Simulation summary

DFT-r2SCAN run on Be6B in R-3, No. 148 finished: volume of the conventional unit cell (hexagonal axes) = 160.9 Å³, number of formula units Z = 3
PBE+U run on YIn2Cu3O6 in C2/m, No. 12 finished: volume of the conventional unit cell = 359.9 Å³, number of formula units Z = 2